Calculated properties

- CaV3O8 (110) (C2/m, monoclinic), 4.7 Å thick layer: vdW-DF2 conduction band minimum below the vacuum level 5.9 eV
- Ag2In2SeS3 (110) (C2, monoclinic), top layer S, then In, from the bulk band edges: HSE06 conduction band minimum below the vacuum level 5.1 eV